DFT results

According to DFT (PBEsol), Ti8SiC3 (R-3m) (+1.2% equibiaxial strain in (10-10)) has an electronic density of states near the Fermi level (within about 0.4 eV) of 0.715 states/eV per atom, a ΔE vs. the undeformed cell of 2.511 meV/atom and an avg. in-plane stress (+ = tension) of 2.414 GPa.